First-principles data

HSE06 predicts that the Sb(Al) defect in Al₇BN₈ [Cm, no. 8] (site 4b, x/a = 0.34, y/b = 0.24, z/c = 0.17) has an E_ZPL (hole capture, initial charge +1) of 2.73 eV, a Franck-Condon shift dFC for capture of a hole by a center of charge +1 of 1.35 eV, a mean phonon energy ħω for hole capture at q = +1 of 70 meV, a lower bound on the electron–phonon coupling strength (Huang–Rhys S) for hole capture at defect charge +1 of 19.2, a classical barrier for nonradiative hole capture in charge state +1 of 0.36 eV and a PL peak position for radiative hole capture by the +1 charge state of 1.39 eV.